DFT results

According to r2SCAN+U, CaNiF₄ in C2/c has a per-atom electron population of the occupied Ni(3d) states of 8.1, an occupied Ni 3d band center relative to the valence band maximum of -1.61 eV, a per-atom electron population of the occupied F(2p) states of 5.8 and an occupied F 2p band center relative to the valence band maximum of -2.62 eV.
According to DFT-r2SCAN, the (112) surface of Pt2Si in I4/mmm (ending in Pt2Si over Pt2Si) has a surface relaxation Δz of the outer Si atoms (relative to the slab center, outward positive) of -0.02 Å and a surface relaxation Δz of the outer Pt atoms (relative to the slab center, outward positive) of -0.14 Å.